Q: What does r2SCAN+rVV10 give for P6₃/mmc C(0001) deposited on F4̄3m SiC(110) (remark: this method failed a lab check: work of separation)?
A: The interfacial work of separation is 0.37 J m⁻².

Task: estimate the r2SCAN+rVV10 result for P2₁/c Pd₇Se₂(001) deposited on I4̄2d CuAlS₂(110) (remark: this method failed a lab check: work of separation).
Answer: interfacial work of separation 1.27 J m⁻²

Task: estimate the r2SCAN+rVV10 result for Fm3̄m TiN(100) deposited on P2/c MgWO₄(010) (remark: this method failed a lab check: work of separation).
Answer: interfacial work of separation 0.772 J m⁻²

Task: estimate the r2SCAN+rVV10 result for F4̄3m CdTe(111)A deposited on P6₃/mmc MoTe₂(0001), fit 2.
Answer: interfacial work of separation 0.293 J m⁻², shortest nearest-neighbor distance across the interface 3.42 Å and dipole potential step across the interface 0.313 eV

Task: estimate the r2SCAN+rVV10 result for Im3̄m Fe(100) deposited on Ibam SiSe₂(110) (remark: this method failed a lab check: work of separation).
Answer: interfacial work of separation 0.996 J m⁻²

Task: estimate the r2SCAN+rVV10 result for P4/mmm TaRu(101) on Cmcm TiSi2(010), fit 3.
Answer: interfacial work of separation 4.45 J m⁻², shortest nearest-neighbor distance across the interface 2.41 Å and work function difference (TaRu minus TiSi₂) -0.696 eV

Q: What does r2SCAN+rVV10 give for Fm3̄m Al(100) deposited on P4₂/mnm CoGa₃(100)?
A: The interfacial work of separation is 2.33 J m⁻², the shortest nearest-neighbor distance across the interface is 2.47 Å and the work function difference (Al minus CoGa₃) is 0.127 eV.

Q: What does r2SCAN+rVV10 give for In(101) in contact with La₂SiO₅(1̄01) (remark: this method failed a lab check: a work of adhesion's change between two substrates)?
A: The interfacial work of separation is 0.54 J m⁻², the min(W_sep, 2γ_metal) is 0.54 J m⁻² and the wetting angle θ is 87 °.

Task: estimate the r2SCAN+rVV10 result for Fm-3m YP(100) on Pc Ag2ZnSiS4(010) (remark: this method failed a lab check: work of separation).
Answer: interfacial work of separation 0.65 J m⁻²

Task: estimate the r2SCAN+rVV10 result for P4/nmm LaOCl(001) deposited on P4/nmm Bi₂OS₂(001), fit 2.
Answer: interfacial work of separation 0.251 J m⁻², shortest nearest-neighbor distance across the interface 3.53 Å and dipole potential step across the interface -0.0723 eV

Task: estimate the r2SCAN+rVV10 result for R3̄c Cr₂O₃(0001) deposited on P3̄m1 BaMg₂Sb₂(0001).
Answer: interfacial work of separation 1.68 J m⁻², shortest nearest-neighbor distance across the interface 2.16 Å and dipole potential step across the interface -0.77 eV

Task: estimate the r2SCAN+rVV10 result for I4/mmm TiAl3(101) on P-3m1 Ge2As2Te5(0001) (remark: this method failed a lab check: work of separation).
Answer: interfacial work of separation 1.35 J m⁻²

Q: What does r2SCAN+rVV10 give for Ir(111) on La2SiO5(−101) (X1 oxyorthosilicate structure) (remark: this method failed a lab check: a work of adhesion's change between two substrates)?
A: The interfacial work of separation is 1.27 J m⁻², the min(W_sep, 2γ_metal) is 1.27 J m⁻² and the wetting angle θ is 124 °.

Q: What does r2SCAN+rVV10 give for P-31m BaSb2O6(10-12) on Pm-3m SrMnO3(100)?
A: The interfacial work of separation is 1.77 J m⁻², the shortest nearest-neighbor distance across the interface is 1.92 Å and the dipole potential step across the interface is -0.74 eV.

Q: What does r2SCAN+rVV10 give for Pnma SrGd₂O₄(001) deposited on F4̄3m CdS(110)?
A: The interfacial work of separation is 0.764 J m⁻², the shortest nearest-neighbor distance across the interface is 2.17 Å and the dipole potential step across the interface is -0.965 eV.

Q: What does r2SCAN+rVV10 give for C2/c CaGa4O7(100) on R3m MoS2(0001)?
A: The interfacial work of separation is 0.57 J m⁻², the shortest nearest-neighbor distance across the interface is 2.62 Å and the dipole potential step across the interface is 1.26 eV.

Q: What does r2SCAN+rVV10 give for Pbca HfO₂(001) deposited on R3̄c Al₂O₃(011̄2)?
A: The interfacial work of separation is 3.03 J m⁻², the shortest nearest-neighbor distance across the interface is 1.78 Å and the dipole potential step across the interface is 1.12 eV.

Q: What does r2SCAN+rVV10 give for R3̄m Bi₄Se₃(0001) deposited on P2₁/c TaON(100) (remark: this method failed a lab check: work of separation)?
A: The interfacial work of separation is 0.39 J m⁻².

Q: What does r2SCAN+rVV10 give for P4/nmm LaOBr(001) on I4/mmm Ba2ZrO4(001)?
A: The interfacial work of separation is 0.335 J m⁻², the shortest nearest-neighbor distance across the interface is 3.38 Å and the dipole potential step across the interface is 0.246 eV.

Q: What does r2SCAN+rVV10 give for R3̄m KLuS₂(0001) deposited on Imma Ca₃GeO(110)?
A: The interfacial work of separation is 0.765 J m⁻², the shortest nearest-neighbor distance across the interface is 2.81 Å and the dipole potential step across the interface is -3.89 eV.

Q: What does r2SCAN+rVV10 give for Fe(110) on MgO(001) (rock salt structure) (remark: this method failed a lab check: a work of adhesion's change between two substrates)?
A: The interfacial work of separation is 0.900 J m⁻², the min(W_sep, 2γ_metal) is 0.896 J m⁻² and the wetting angle θ is 133 °.
Experiment gives Fe on MgO a work of adhesion of 1.11 J/m² (liquid metal, in vacuum, sessile drop contact angle).

Task: estimate the r2SCAN+rVV10 result for P6₃/mmc Zr₃Al₃C₅(0001) deposited on P6₃/mmc SrCuAs(0001) (remark: this method failed a lab check: work of separation).
Answer: interfacial work of separation 1.00 J m⁻²

Task: estimate the r2SCAN+rVV10 result for Pm3̄m ScPt(110) deposited on Pnma GeSe(100) (remark: this method failed a lab check: work of separation).
Answer: interfacial work of separation 1.52 J m⁻²

Task: estimate the r2SCAN+rVV10 result for I4mm BaSrTi₂O₆(100) [perovskite (110)] deposited on Cc Cu₂GeSe₃(010).
Answer: interfacial work of separation 0.85 J m⁻², shortest nearest-neighbor distance across the interface 1.81 Å and dipole potential step across the interface -1.22 eV